Simulation summary

compound & symmetry & case & method & remark & result & experimental value \\
\hline
KNaNdTaO$_{5}$ & P4/nmm, tetragonal & nitrogen-on-oxygen substitution, Wyckoff site 2c, atomic coordinates 0.25, 0.25, 0.97 & r2SCAN with HSE06 band edges & - & unpaired electron count at charge +2 1; unpaired electron count at charge +1 0.00; unpaired electron count at charge 0 1; unpaired electron count at charge -1 0.00 & - \\
La$_{3}$BiO$_{2}$ & I4/mmm, tetragonal & - & r2SCAN & - & worst-axis resistivity scaling figure of merit ρ$_{0}$ × λ 34.4 ×10⁻¹⁶ Ω m² & - \\
ZrTa2Pd3Zn6 & Imm2 & - & r2SCAN & without LO-TO splitting & highest Γ-point phonon frequency 224 cm-1 & - \\
NaLiGeSe3 & Cmcm & - & r2SCAN+rVV10 shifted to the HSE06 gap & - & refractive index at 589 nm for light polarized along a 2.31; n (E ∥ b, λ = 589 nm) 2.75; refractive index along the c axis at 589 nm 2.62 & - \\
Zr$_{3}$RhIrAuZn$_{3}$ & P$\bar{6}$, hexagonal & - & r2SCAN & metallic, and in good metals electrons carry most of the heat & K/μ 2.80; longitudinal wave velocity 4.65 km s⁻¹; transverse sound velocity 2.29 km s⁻¹; mean sound speed 2.57 km s⁻¹; Θ$_{D}$ 296 K; minimum lattice thermal conductivity 0.77 W/(m K) & - \\
HfC contact to diamond(110) & - & - & r2SCAN with HSE06 band edges & this method failed its lab check & electron injection barrier 4.20 eV; hole injection barrier 1.10 eV & - \\
AlLaBaTe4(001) surface & P21/m, No. 11 & Ba termination above Te & r2SCAN+rVV10 & - & direction-averaged surface stress (tensile positive) 0.2 N/m & - \\
HoN & Fm-3m & - & vdW-DF2 & - & formation energy from the elements -1.8 eV/atom & formation enthalpy = -356 kJ/mol (rock salt) \\
Mg$_{3}$InN$_{3}$ & P4$_{1}$, tetragonal & - & r2SCAN & - & net magnetization 0.0 Bohr magnetons per atom & - \\
Na$_{4}$O(CO$_{3}$) & P1, triclinic & - & r2SCAN & - & convex hull distance ΔE$_{hull}$ 50 meV per atom; cohesive energy per atom 4.24 eV/atom; crystal density 2.20 g/cm³ & - \\
lead zirconate titanate 50/50 & R3m, rhombohedral & cerium-on-lead substitution, Wyckoff position 3a at (0, 0, 0.5), chemical potentials most favourable to the defect & r2SCAN with HSE06 band edges & further charges may be stable & E$_{form}$ at the VBM (q = +2) -3.27 eV; E$_{form}$ at the VBM (q = +1) -1.65 eV & - \\
chalcopyrite magnesium silicon diphosphide & - & oxygen-on-phosphorus substitution & HSE06 & - & (1+/0) thermodynamic transition level above the valence band edge 1.13 eV; (1+/0) thermodynamic transition level below the conduction band edge 0.87 eV; (0/1-) thermodynamic transition level above the valence band edge 1.64 eV; (0/1-) thermodynamic transition level below the conduction band edge 0.36 eV & - \\
ZrIr & Cmcm & - & r2SCAN & - & bulk modulus B$_{0}$ 200 GPa & - \\
NiRhIr & I4mm, tetragonal & - & r2SCAN & - & ε″ (interband, 0.5 eV) 190; ε″ (interband, 0.75 eV) 108; ε″ (interband, 1 eV) 76; ε″ (interband, 1.25 eV) 53; ε″ (interband, 1.5 eV) 43; ε″ (interband, 2 eV) 28 & - \\
KRbTlI$_{3}$ & C2/c, monoclinic & - & PET-MAD-S 1.6 (machine-learned potential) & - & formation energy from the elements -1.5 eV/atom & - \\
Pnma PbCl2(101) on I-42d AgAlTe2(110) & - & - & r2SCAN+rVV10 & - & ideal work of separation 0.477 J/m^2; shortest nearest-neighbor distance across the interface 2.25 Å; interface dipole barrier -0.928 eV & - \\